We ran DFT (r2SCAN) on K_i migration in zinc-blende cadmium telluride (q = +1) and found that its migration barrier in all three dimensions is 0.97 eV.
We ran DFT (r2SCAN) on Pd2Rh3Nb3 (Pmmm, orthorhombic) and found that its Nb 4d partial density of states at the Fermi level per eV per Nb atom is 0.90, its Rh 4d partial density of states at the Fermi level per eV per Rh atom is 0.68 and its Pd 4d partial density of states at the Fermi level per eV per Pd atom is 0.39.
We ran r2SCAN+U+rVV10 on CoH10P4O16 (P-1, triclinic) and found that its hole effective density of states (Nv) at 300 K is 9.1e+20 per cm³, its spacing between the uppermost valence band and the next one of like spin is 0.10 eV and its energy separation between the spin-up and spin-down valence-band maxima is 0.55 eV.
We ran DFT (r2SCAN) on Al2MgSi10O24 (P1, triclinic) and found that its calculated density is 1.84 g/cm³, its energy relative to the most stable decomposition products is 90 meV/atom and its atomization energy per atom is 6.32 eV per atom.
We ran r2SCAN+rVV10 on BiAg2Cs (Pmmn, orthorhombic) and found that its electronic density of states near the Fermi level (within about 0.4 eV) is 0.154 states/eV per atom.
When U3Ga5 (Cmcm) is calculated with DFT (r2SCAN), the magnetization M is 0.00 μB per atom.
When CoRhScSi2 (C2, monoclinic) (uniaxially strained by -0.5% along [100]) is calculated with DFT (r2SCAN), the electronic density of states near the Fermi level (within about 0.4 eV) is 0.459 states/eV per atom, the ΔE vs. the undeformed cell is 0.318 meV/atom and the uniaxial stress (tension positive) is -1.460 GPa.
When Ga2MgSiAs4 (I-42m, tetragonal) is calculated with AM05, the volume is 23.2 Å^3/atom.